DFT results

Formula	Space group	Theory	Result
K₅Ba₂Sb₃	I4/mmm, no. 139	PET-MAD-S 1.6 (machine-learned potential)	cell volume V 886.8 Å³; number of atoms in the cell 20
MgAlLuO₄	I4mm, no. 107	SevenNet-l3i5 (machine-learned potential)	cell volume V 156.2 Å³; number of formula units Z 2
Sn₂Ge₃	Imma, no. 74	PET-OMAD-S (machine-learned potential)	cell volume V 547.8 Å³; number of formula units Z 4
Ta₂Ag₃	I4/mmm, no. 139	r2SCAN	cell volume V (Z = 2) 173.1 Å³
CaCrMoO₆	P312, no. 149	PBEsol	cell volume V 109.4 Å³; number of formula units Z 1
W₃Co₂Al₃	P-62m, no. 189	optB88-vdW	cell volume V 116.2 Å³; number of formula units Z 1
CaSc₂Te₄	I422, no. 97	MS-B86bl	cell volume V 497.5 Å³; number of atoms in the cell 14
Cu₃S₂	Pn-3m, no. 224	r2SCAN	cell volume V (Z = 2) 156.4 Å³